Simulation summary

[r²SCAN+rVV10 with HSE06 band edges] orthorhombic GeS2, substitutional F impurity at the S site, Wyckoff position 16b at (0.09, 0.27, 0.41), most favourable chemical potential limit for the defect: formation energy with Fermi level at valence band top (charge +1) = -0.62 eV, formation energy with Fermi level at valence band top (charge 0) = 1.17 eV, formation energy with Fermi level at valence band top (charge -1) = 3.38 eV
[r²SCAN+rVV10 with HSE06 band edges] C15H10Cl2O in No. 2, H vacancy, Wyckoff position 2i (0.39, 0.85, 0.26), chemical potentials set by the decomposition products (remark: further charges may be stable): formation energy with Fermi level at valence band top (charge +1) = 1.58 eV, formation energy with Fermi level at valence band top (charge 0) = 2.37 eV, formation energy with Fermi level at valence band top (charge -1) = 5.67 eV
[r²SCAN with HSE06 band edges] Ru3Al2Si3 in No. 2, Ru antisite on the Al site, 2i site, fractional coordinates 0.05, 0.64, 0.27, growth regime where this defect forms most readily: formation energy with Fermi level at valence band top (charge +1) = 3.12 eV, formation energy with Fermi level at valence band top (charge 0) = 2.59 eV, formation energy with Fermi level at valence band top (charge -1) = 2.74 eV, formation energy with Fermi level at valence band top (charge -2) = 2.91 eV, formation energy with Fermi level at valence band top (charge -3) = 3.44 eV
[r²SCAN with HSE06 band edges] Au3SbS3 in No. 161, substitutional Se impurity at the S site, at the allowed chemical potentials that minimize its formation energy: formation energy with Fermi level at valence band top (charge 0) = 0.06 eV, formation energy with Fermi level at valence band top (charge -2) = 4.52 eV
[r²SCAN with HSE06 band edges] Rh2O3(II)-type Ga2O3, substitutional Si impurity at the Ga site, at the allowed chemical potentials that minimize its formation energy: formation energy with Fermi level at valence band top (charge +1) = -2.07 eV, formation energy with Fermi level at valence band top (charge 0) = 2.21 eV
[r²SCAN with HSE06 band edges] ilmenite-type MgGeO3 in R-3, interstitial Mg, in the growth that favours it most: formation energy with Fermi level at valence band top (charge +2) = -3.89 eV, formation energy with Fermi level at valence band top (charge 0) = 6.43 eV
[r²SCAN with HSE06 band edges] Sr6CaHf(BO3)6 in No. 148, H at an interstitial site, at the allowed chemical potentials that minimize its formation energy: formation energy with Fermi level at valence band top (charge +1) = -1.67 eV, formation energy with Fermi level at valence band top (charge -1) = 5.74 eV
[r²SCAN+rVV10 with HSE06 band edges] NaP15 in No. 2, substitutional Se impurity at the P site, 2i site, fractional coordinates 0.11, 0.91, 0.35, growth regime where this defect forms most readily: formation energy with Fermi level at valence band top (charge +1) = -0.51 eV, formation energy with Fermi level at valence band top (charge 0) = 0.97 eV, formation energy with Fermi level at valence band top (charge -1) = 2.76 eV
[r²SCAN+rVV10 with HSE06 band edges] MgGa2Se2S2 in No. 166, Mg vacancy, at the allowed chemical potentials that minimize its formation energy: formation energy with Fermi level at valence band top (charge +1) = 2.49 eV, formation energy with Fermi level at valence band top (charge 0) = 2.62 eV, formation energy with Fermi level at valence band top (charge -1) = 3.65 eV, formation energy with Fermi level at valence band top (charge -2) = 4.89 eV
[r²SCAN with HSE06 band edges] In2O(PO4) in P-1, N on O's site, site 2i at 0.21 0.18 0.71, in the growth that favours it most: formation energy with Fermi level at valence band top (charge +1) = 1.05 eV, formation energy with Fermi level at valence band top (charge 0) = 1.84 eV, formation energy with Fermi level at valence band top (charge -1) = 3.30 eV
[r²SCAN with HSE06 band edges] ordered Ba0.75Sr0.25TiO3 in No. 107, Ti vacancy, at the allowed chemical potentials that minimize its formation energy (remark: further charges may be stable; By its imaginary polar vibration the perfect crystal would distort at 0 K, and these numbers are for the undistorted form): formation energy with Fermi level at valence band top (charge +2) = 3.42 eV, formation energy with Fermi level at valence band top (charge +1) = 3.73 eV, formation energy with Fermi level at valence band top (charge 0) = 4.76 eV, formation energy with Fermi level at valence band top (charge -1) = 5.90 eV, formation energy with Fermi level at valence band top (charge -2) = 7.49 eV, formation energy with Fermi level at valence band top (charge -4) = 8.57 eV
[r²SCAN+rVV10 with HSE06 band edges] Cd2ZnTe3 in Cc, Te vacancy, site 4a at 0.14 0.08 0.38, in the growth that favours it most (remark: further charges may be stable): formation energy with Fermi level at valence band top (charge +2) = 0.42 eV, formation energy with Fermi level at valence band top (charge +1) = 1.57 eV, formation energy with Fermi level at valence band top (charge 0) = 1.83 eV, formation energy with Fermi level at valence band top (charge -1) = 3.27 eV, formation energy with Fermi level at valence band top (charge -2) = 4.69 eV, formation energy with Fermi level at valence band top (charge -3) = 7.21 eV